Computed values

Formula  Symmetry  Case  Functional  Remark  Result  measured
Pd2In3  P-3m1  neutral vacant indium site (Va(In)), site 2d at 1/3 2/3 0.64, In-rich  r²SCAN  -  formation energy without structural relaxation 2.02 eV; change in net magnetic moment 0.0 μ_B  -
pyrite-type PbO2  Pa-3  -  r²SCAN + SOC  The undoped crystal's own electrons and holes change the coefficient by 10 μV/K or more up to 10²¹ per cm³ at 300 K, up to 10²¹ at 600 K and up to 10²¹ at 900 K, and the second set's often at heavier doping and lower temperature too. Those values, of which some even have their sign reversed, hang on the overlap, and on giving electrons and holes the same relaxation time. r2SCAN can close a real gap. HSE06 gives these bands no gap  undoped thermopower S at 300 K with relaxation time inversely proportional to the DOS -47 μV K⁻¹; undoped thermopower S at 600 K with relaxation time inversely proportional to the DOS -60 μV K⁻¹; undoped thermopower S at 900 K with relaxation time inversely proportional to the DOS -66 μV K⁻¹  -
CaFeScO4  P21/c  -  r²SCAN+U  -  V/N 11 A^3/atom  -
Sr2Sc2O5  P4/mmm  -  SevenNet-l3i5+D3(BJ) (machine-learned potential)  -  compression modulus 117 GPa  -
FeGaGe2  Cmcm  -  r²SCAN  -  absolute DOS spin polarization at E_F 29 %  -
Rb4PdP2Se8  P-1  -  r²SCAN+rVV10 shifted to the HSE06 gap  -  refractive index for 589 nm light polarised at an angle of 38° to the b-axis 2.26; refractive index at 589 nm in a direction 38° from the a axis 2.30; n at 589 nm along the indicatrix axis 45° from the crystallographic c axis 2.57  -
Mn4P6N12S  I-43m  -  r²SCAN  -  C11 221 GPa; C12 119 GPa; C44 86.4 GPa  -
BeZnSi2As4  I-4  nickel-on-silicon substitution (Ni(Si))  the study of a defect (r²SCAN, along one configuration coordinate)  -  FWHM of the defect emission band at 300 K 0.23 eV; defect Huang-Rhys factor S 5.5  -
Ca2LaSb2  P-3m1  121Sb Mössbauer spectrum  r²SCAN+rVV10  -  Sb isomer shift relative to InSb 1.51 mm/s; nuclear quadrupole coupling constant of antimony -1.27 mm/s; V_zz at the Sb nucleus 2.89 ×10²¹ V/m²; η of the EFG at Sb 0.00  -
Y2Ga4Al3  Cmce  -  r²SCAN  -  Im ε_inter at ħω = 3 eV 20; Im ε_inter at ħω = 5 eV 6.6  -
In2SiS5  P-1  -  r²SCAN+rVV10  -  D_calc 3.72 g cm⁻³; formation energy with respect to competing phases 59 meV/atom; E_coh per atom 3.89 eV atom⁻¹  -
Cu2STe  P-4m2  +1.6% biaxial strain in the (100) plane  r²SCAN  -  total EPC strength λ 0.472; electron mean free path (EMFP) at 300 K 6.373 nm  -
Rh2FeSi  I4/mmm  -  r²SCAN + SOC  -  magneto-crystalline anisotropy energy density K_MCA -1.78 MJ/m³; MAE -0.57 meV per magnetic atom; spin magnetization 0.92 T  -
Ag2PSe4  Cmcm  -  r²SCAN  -  unscreened Drude ħω_p 2.63 eV; smallest principal value of unscreened ħω_p 1.19 eV; lowest volume plasmon energy E_p 1.56 eV; above-plasmon transparency window width 0.00 eV; solar absorptance of an opaque sample 69 %; fraction of daylight transmitted by a 10-nm-thick film 72 %  -
roquesite (CuInS2)  -  -  MPB, on r²SCAN with the gap of HSE06  -  smallest centre-to-centre separation of a waveguide pair at λ = 1310 nm 1125 nm  -
rock-salt ZrN  Fm-3m  interstitial carbon diffusion  r²SCAN  -  migration energy (E_m) for three-dimensional transport 2.18 eV  -
Sc6Mg2N(1 0 0) surface  Fm-3m  outermost layer Sc2Mg2, subsurface Sc4N  r²SCAN  -  workfunction 3.1 eV  -
rock-salt MgS  Fm-3m  -  r²SCAN  -  highest phonon frequency ω_max 407 1/cm; highest longitudinal-optic mode frequency at the Brillouin zone centre 407 1/cm; mean vibrational frequency 228 1/cm; Debye temp. (from avg. phonon frequency) 437 K; width of the largest phonon bandgap 0 1/cm; phonon zero-point energy E_ZP 42.4 meV/atom  zone-centre LO phonon = 430 cm⁻¹ (NaCl type)
YScPt2Ga4  Amm2  -  r²SCAN  -  density of states at the Fermi level with spin-orbit coupling 0.35 per eV per atom  -
orthorhombic MnFeP  Pnma  -  r²SCAN  -  spectral width of the hyperbolic region 0.00 eV; CIELAB chroma C*_ab 2; CIELAB L* 78.8; redness (a*) -1; b* (yellowness/blueness) 2; smallest eigenvalue of the plasma frequency tensor 1.43 eV  -
GaV2Te4  C2/m  -  r²SCAN+rVV10  metallic, and in good metals electrons carry most of the heat  B/G ratio 2.13; speed of longitudinal sound waves 3.43 km/s; transverse elastic wave velocity v_t 1.84 km/s; mean sound velocity v_m 2.06 km/s; Debye temperature 208 K; minimum lattice thermal conductivity κ_min 0.45 W/mK  -
HfPdAg  I4mm  -  r²SCAN  -  unscreened Drude ħω_p 4.38 eV; smallest principal value of unscreened ħω_p 3.93 eV; lowest volume plasmon energy E_p 11.41 eV; interband transition threshold 0.45 eV; solar absorptance of an opaque sample 54 %; fraction of daylight transmitted by a 10-nm-thick film 27 %  -
Hf2FeCu  Fm-3m  -  r²SCAN  -  Curie temperature (Tc) 441 K; mean-field ordering temperature 522 K; paramagnetic Curie temperature θ_p 522 K; bandwidth of spin-wave excitations 263 meV  -
Fr2CuAgSO3  Cm  -  HSE06  -  calculated energy gap 2.3 eV  -